First-principles data

breithauptite (NiSb) (space group P63/mmc) / HSE06 / lowest zone-centre optic mode frequency (negative when imaginary) 136.4 cm^-1
Pb3Zn2Se5 (space group R3m) / rVV10 / lowest zone-centre optic mode frequency (negative when imaginary) 18.67 cm^-1